Computed values

Task: estimate the PET-OMat-S (machine-learned potential) result for CrVNb3N5 (R3m).
Answer: volume of the unit cell (hexagonal axes) 303.9 Å³ and number of formula units Z 3

Q: What does PET-OMat-S (machine-learned potential) give for Rb2TiF6 (P-3m1)?
A: The volume of the unit cell (Z = 1) is 155.1 Å³ and the volume per atom is 17.24 Å³.